Calculated properties

HfTaNbAu in F-43m was studied in PBEsol, where its conventional cell volume equals 286.8 Å³ and its number of formula units Z equals 4.
Within PBEsol, WMo2 in P-3m1 is found to have a volume of the conventional unit cell (6 atoms) of 95.30 Å³.
body-centered cubic gold was studied in SevenNet-0 (machine-learned potential), where its cell volume (2 atoms) equals 36.54 Å³ and its volume per atom equals 18.27 Å³.
Sc8In in I4/mmm was studied in r2SCAN, where its cell volume V (Z = 2) equals 437.3 Å³ and its volume per atom equals 24.30 Å³.
Within PET-OMat-S+D3(BJ) (machine-learned potential), ordered BiInSe1.5Te1.5 in Cm is found to have a volume of the unit cell (20 atoms) of 595.0 Å³.
Within PET-OMAD-S (machine-learned potential), Al7Sb5As2 in R3m is found to have a volume of the unit cell (hexagonal axes) of 1146 Å³ and a number of formula units Z of 3.
ordered Mo0.5W0.5S2 in P-6m2 was studied in PBE+D3(BJ), where its cell volume equals 104.2 Å³, its number of atoms in the cell equals 6 and its volume per atom equals 17.37 Å³.
ordered Mg0.25Cd0.25Hg0.5Se in I-42m was studied in LDA, where its unit cell volume equals 438.6 Å³, its number of atoms in the cell equals 16 and its volume per atom equals 27.42 Å³.
Within r2SCAN, Cu9InSn2 in P4/mmm is found to have a cell volume of 167.7 Å³, a number of formula units Z of 1 and a volume per atom of 13.97 Å³.
PtCu3 in Pmmm was studied in r2SCAN, where its unit cell volume equals 50.28 Å³ and its number of atoms in the cell equals 4.
GeAs2 (germanium diarsenide) in Pa-3 was studied in vdW-DF-cx, where its unit cell volume (12 atoms) equals 248.9 Å³.
AgCdAsTe3 in Cc was studied in r2SCAN+rVV10, where its volume of the conventional unit cell equals 705.8 Å³ and its number of atoms in the cell equals 24.
ordered Zn0.25Cd0.75Se0.25Te0.75 in Amm2 was studied in r2SCAN, where its cell volume equals 510.2 Å³ and its number of atoms in the cell equals 16.
NbVCo3Cu3 in P-4m2 was studied in SevenNet-l3i5 (machine-learned potential), where its cell volume V (Z = 1) equals 96.31 Å³.
Pt (platinum) was studied in GFN1-xTB (tight binding), where its volume of the unit cell equals 69.20 Å³ and its number of atoms in the cell equals 4.
HfTaVC3 in C2/c was studied in PBE, where its volume of the unit cell equals 264.6 Å³ and its number of atoms in the cell equals 24.